- K6MgTa2(PO4)6 (R-3): r²SCAN+rVV10 magnetic moment 0.00 μB/formula unit